Calculated properties

triclinic NbWMo4 (P-1, triclinic)
functional: PBEsol
cell volume per atom: 15.7 Å3/atom

orthorhombic CsMg3CdAs3 (Pmm2, orthorhombic)
functional: r2SCAN
mh* (harmonic average over directions): 1.240 m_e
Hill-averaged shear modulus GH: 19.47 GPa
modulus of elasticity (Hill average): 48.08 GPa
νH: 0.234
aggregate compressional wave velocity VP: 3.683 km/s